Computed values

When Ta3NbW2 (P4/mmm) is calculated with SevenNet-0 (machine-learned potential), the c$_{44}$ is 34.29 GPa, the Poisson's ratio (Voigt–Reuss–Hill average) is 0.425, the polycrystalline longitudinal sound velocity is 4.253 km s⁻¹, the transverse sound velocity v$_{t}$ of the polycrystalline aggregate is 1.535 km s⁻¹ and the Debye temperature (elastic) is 200.4 K.

We ran PET-OMat-S (machine-learned potential) on BeNaAgSiSe$_{4}$ (I$\bar{4}$) and found that its c$_{44}$ is 18.93 GPa, its ω$_{max}$(Γ) of the simulation cell is 473.0 cm-1, its Poisson's ratio (Voigt–Reuss–Hill average) is 0.365, its polycrystalline longitudinal sound velocity is 3.797 km s⁻¹, its transverse sound velocity v$_{t}$ of the polycrystalline aggregate is 1.753 km s⁻¹ and its Debye temperature (elastic) is 205.0 K.

We ran PET-OMAD-S+D3(BJ) (machine-learned potential) on SrCa$_{2}$P$_{2}$ (P$\bar{3}$m1) and found that its c$_{44}$ is 39.02 GPa, its Poisson's ratio (Voigt–Reuss–Hill average) is 0.269, its polycrystalline longitudinal sound velocity is 5.055 km s⁻¹, its transverse sound velocity v$_{t}$ of the polycrystalline aggregate is 2.844 km s⁻¹ and its Debye temperature (elastic) is 316.7 K.

We ran SevenNet-l3i5 (machine-learned potential) on Ba$_{2}$AgO$_{4}$ (I4/mmm) and found that its c$_{44}$ is 30.12 GPa, its Poisson's ratio (Voigt–Reuss–Hill average) is 0.295, its polycrystalline longitudinal sound velocity is 4.455 km s⁻¹, its transverse sound velocity v$_{t}$ of the polycrystalline aggregate is 2.401 km s⁻¹ and its Debye temperature (elastic) is 310.0 K.

We ran SevenNet-0 (machine-learned potential) on CoNiIr (P3m1) and found that its c$_{44}$ is 64.86 GPa, its Poisson's ratio (Voigt–Reuss–Hill average) is 0.372, its polycrystalline longitudinal sound velocity is 5.144 km s⁻¹, its transverse sound velocity v$_{t}$ of the polycrystalline aggregate is 2.319 km s⁻¹ and its Debye temperature (elastic) is 336.4 K.

When Co7Pd2 (P-31m) is calculated with PET-OMat-S (machine-learned potential), the c$_{44}$ is 76.91 GPa, the Poisson's ratio (Voigt–Reuss–Hill average) is 0.276, the polycrystalline longitudinal sound velocity is 5.359 km s⁻¹, the transverse sound velocity v$_{t}$ of the polycrystalline aggregate is 2.982 km s⁻¹ and the Debye temperature (elastic) is 432.1 K.

When LaTi$_{2}$Zn$_{4}$ (I4/mmm) is calculated with PET-OMat-S (machine-learned potential), the c$_{44}$ is 36.81 GPa, the Poisson's ratio (Voigt–Reuss–Hill average) is 0.268, the polycrystalline longitudinal sound velocity is 4.447 km s⁻¹, the transverse sound velocity v$_{t}$ of the polycrystalline aggregate is 2.502 km s⁻¹ and the Debye temperature (elastic) is 314.4 K.

When IrZn$_{2}$Ge (P6$_{3}$/mmc) is calculated with MACE-MPA-0 (machine-learned potential), the c$_{44}$ is 39.12 GPa, the Poisson's ratio (Voigt–Reuss–Hill average) is 0.375, the polycrystalline longitudinal sound velocity is 4.279 km s⁻¹, the transverse sound velocity v$_{t}$ of the polycrystalline aggregate is 1.915 km s⁻¹ and the Debye temperature (elastic) is 256.3 K.

We ran vdW-DF3-opt2 on Sr$_{4}$CuAuBi$_{2}$ (P4/mmm) and found that its c$_{44}$ is 17.96 GPa, its Poisson's ratio (Voigt–Reuss–Hill average) is 0.256, its polycrystalline longitudinal sound velocity is 3.095 km s⁻¹, its transverse sound velocity v$_{t}$ of the polycrystalline aggregate is 1.772 km s⁻¹ and its Debye temperature (elastic) is 187.5 K.

When CuAsN$_{2}$ (I$\bar{4}$2d) is calculated with DFT (r2SCAN), the c$_{44}$ is 94.35 GPa, the Poisson's ratio (Voigt–Reuss–Hill average) is 0.314, the polycrystalline longitudinal sound velocity is 6.583 km s⁻¹, the transverse sound velocity v$_{t}$ of the polycrystalline aggregate is 3.431 km s⁻¹ and the Debye temperature (elastic) is 511.6 K.

We ran MACE-MPA-0 (machine-learned potential) on Hf$_{5}$CN$_{4}$ (R$\bar{3}$m) and found that its c$_{44}$ is 161.0 GPa, its Poisson's ratio (Voigt–Reuss–Hill average) is 0.268, its polycrystalline longitudinal sound velocity is 5.921 km s⁻¹, its transverse sound velocity v$_{t}$ of the polycrystalline aggregate is 3.335 km s⁻¹ and its Debye temperature (elastic) is 485.2 K.

We ran rVV10 on Li (Im-3m) (remark: from a calculation that gave no moduli) and found that its c$_{44}$ is 10.9 GPa and its c$_{66}$ is 10.9 GPa. As measured, it has a C44 of 8.78 GPa (bcc, single crystal, 298 K).

We ran PET-OMat-S (machine-learned potential) on Cu$_{3}$MoAs$_{2}$ (P$\bar{4}$m2) and found that its c$_{44}$ is 25.89 GPa, its Poisson's ratio (Voigt–Reuss–Hill average) is 0.366, its polycrystalline longitudinal sound velocity is 4.643 km s⁻¹, its transverse sound velocity v$_{t}$ of the polycrystalline aggregate is 2.137 km s⁻¹ and its Debye temperature (elastic) is 291.0 K.

When MgSc2Al (Fm-3m) is calculated with DFT (LDA), the c$_{44}$ is 81.20 GPa, the Poisson's ratio (Voigt–Reuss–Hill average) is 0.239, the polycrystalline longitudinal sound velocity is 6.686 km s⁻¹, the transverse sound velocity v$_{t}$ of the polycrystalline aggregate is 3.913 km s⁻¹ and the Debye temperature (elastic) is 479.3 K.

When Pd$_{2}$Sn (P$\bar{6}$2m) is calculated with PET-OMAD-S (machine-learned potential), the c$_{44}$ is 59.08 GPa and the Poisson's ratio (Voigt–Reuss–Hill average) is 0.352.

We ran PET-OMAD-S (machine-learned potential) on Sc$_{2}$HfCu (P4/mmm) and found that its c$_{44}$ is 53.06 GPa, its Poisson's ratio (Voigt–Reuss–Hill average) is 0.283, its polycrystalline longitudinal sound velocity is 4.303 km s⁻¹, its transverse sound velocity v$_{t}$ of the polycrystalline aggregate is 2.367 km s⁻¹ and its Debye temperature (elastic) is 292.5 K.

When Mg2Y2Au2AgZn (P-4m2) is calculated with PET-MAD-S 1.6 (machine-learned potential), the c$_{44}$ is 16.17 GPa, the Poisson's ratio (Voigt–Reuss–Hill average) is 0.391, the polycrystalline longitudinal sound velocity is 3.302 km s⁻¹, the transverse sound velocity v$_{t}$ of the polycrystalline aggregate is 1.396 km s⁻¹ and the Debye temperature (elastic) is 171.4 K.

We ran MACE-MPA-0 (machine-learned potential) on BaRh$_{2}$O$_{6}$ (P$\bar{3}$1m) and found that its c$_{44}$ is 22.28 GPa, its Poisson's ratio (Voigt–Reuss–Hill average) is 0.341, its polycrystalline longitudinal sound velocity is 4.795 km s⁻¹, its transverse sound velocity v$_{t}$ of the polycrystalline aggregate is 2.357 km s⁻¹ and its Debye temperature (elastic) is 315.6 K.

When Sc2In2GaN5 (R-3m) is calculated with PET-OMat-S (machine-learned potential), the c$_{44}$ is 68.41 GPa, the Poisson's ratio (Voigt–Reuss–Hill average) is 0.308, the polycrystalline longitudinal sound velocity is 6.614 km s⁻¹, the transverse sound velocity v$_{t}$ of the polycrystalline aggregate is 3.480 km s⁻¹ and the Debye temperature (elastic) is 509.3 K.

When PdIn$_{2}$ (Fm$\bar{3}$m) is calculated with DFT (r2SCAN), the c$_{44}$ is 28.88 GPa, the Poisson's ratio (Voigt–Reuss–Hill average) is 0.361, the polycrystalline longitudinal sound velocity is 3.842 km s⁻¹, the transverse sound velocity v$_{t}$ of the polycrystalline aggregate is 1.793 km s⁻¹ and the Debye temperature (elastic) is 215.2 K.

We ran DFT (r2SCAN) on LuCl$_{3}$ (P6$_{3}$/m) (remark: doubtful: the cell is unstable against strain in DFT) and found that its c$_{44}$ is 20.05 GPa and its Poisson's ratio (Voigt–Reuss–Hill average) is 0.270.

When SrMg$_{3}$Pd$_{2}$ (P6/mmm) is calculated with PET-OMat-S (machine-learned potential), the c$_{44}$ is 32.41 GPa, the Poisson's ratio (Voigt–Reuss–Hill average) is 0.286, the polycrystalline longitudinal sound velocity is 4.294 km s⁻¹, the transverse sound velocity v$_{t}$ of the polycrystalline aggregate is 2.352 km s⁻¹ and the Debye temperature (elastic) is 276.8 K.

When Hf$_{3}$WAl$_{2}$ (P$\bar{3}$m1) is calculated with MACE-MPA-0 (machine-learned potential), the c$_{44}$ is 69.74 GPa, the Poisson's ratio (Voigt–Reuss–Hill average) is 0.298, the polycrystalline longitudinal sound velocity is 4.712 km s⁻¹, the transverse sound velocity v$_{t}$ of the polycrystalline aggregate is 2.526 km s⁻¹ and the Debye temperature (elastic) is 318.8 K.

When RbGaF$_{4}$ (P4/mmm) is calculated with PET-MAD-S 1.6 (machine-learned potential), the c$_{44}$ is 8.75 GPa and the Poisson's ratio (Voigt–Reuss–Hill average) is 0.325.

We ran WC on CaF2-type CoSi$_{2}$ and found that its c$_{44}$ is 92.21 GPa, its Poisson's ratio (Voigt–Reuss–Hill average) is 0.334, its polycrystalline longitudinal sound velocity is 7.541 km s⁻¹, its transverse sound velocity v$_{t}$ of the polycrystalline aggregate is 3.764 km s⁻¹ and its Debye temperature (elastic) is 541.1 K. In experiments on CoSi2 (Fm-3m), the C44 is 84 GPa (single crystal, 298 K, ultrasonic) and the Debye temperature is 520 K (calorimetric, low-temperature specific heat).

When BaAuIn3 (I4mm) is calculated with PET-MAD-S 1.6 (machine-learned potential), the c$_{44}$ is 30.17 GPa, the Poisson's ratio (Voigt–Reuss–Hill average) is 0.312, the polycrystalline longitudinal sound velocity is 3.190 km s⁻¹, the transverse sound velocity v$_{t}$ of the polycrystalline aggregate is 1.669 km s⁻¹ and the Debye temperature (elastic) is 183.3 K.

When ScPt$_{2}$In (P4/mmm) is calculated with PET-MAD-S 1.6 (machine-learned potential), the c$_{44}$ is 52.34 GPa and the Poisson's ratio (Voigt–Reuss–Hill average) is 0.388.

We ran PET-OMAD-S (machine-learned potential) on InGa4P5 (I-4) and found that its c$_{44}$ is 52.38 GPa, its Poisson's ratio (Voigt–Reuss–Hill average) is 0.275, its hardness (Vickers, empirical estimate) is 6.026 GPa, its polycrystalline longitudinal sound velocity is 5.457 km s⁻¹, its transverse sound velocity v$_{t}$ of the polycrystalline aggregate is 3.038 km s⁻¹ and its Debye temperature (elastic) is 364.7 K.

We ran DFT (r2SCAN) on RuPdP (F$\bar{4}$3m) and found that its c$_{44}$ is 53.80 GPa, its Poisson's ratio (Voigt–Reuss–Hill average) is 0.330, its polycrystalline longitudinal sound velocity is 6.090 km s⁻¹, its transverse sound velocity v$_{t}$ of the polycrystalline aggregate is 3.071 km s⁻¹ and its Debye temperature (elastic) is 422.0 K.

When Ga$_{3}$Al$_{4}$As$_{7}$ (I$\bar{4}$m2) is calculated with PET-MAD-S 1.6+D3(BJ) (machine-learned potential), the c$_{44}$ is 52.81 GPa, the Poisson's ratio (Voigt–Reuss–Hill average) is 0.253, the hardness (Vickers, empirical estimate) is 6.094 GPa, the polycrystalline longitudinal sound velocity is 5.251 km s⁻¹, the transverse sound velocity v$_{t}$ of the polycrystalline aggregate is 3.018 km s⁻¹ and the Debye temperature (elastic) is 353.4 K.

We ran PET-OMAD-S (machine-learned potential) on MgIn$_{2}$Se$_{4}$ (P$\bar{4}$2m) and found that its c$_{44}$ is 20.75 GPa, its Poisson's ratio (Voigt–Reuss–Hill average) is 0.287, its polycrystalline longitudinal sound velocity is 3.305 km s⁻¹, its transverse sound velocity v$_{t}$ of the polycrystalline aggregate is 1.807 km s⁻¹ and its Debye temperature (elastic) is 198.0 K.

We ran vdW-DF3-opt1 on BaPbCl (R-3m) and found that its c$_{44}$ is 20.63 GPa and its Poisson's ratio (Voigt–Reuss–Hill average) is 0.313.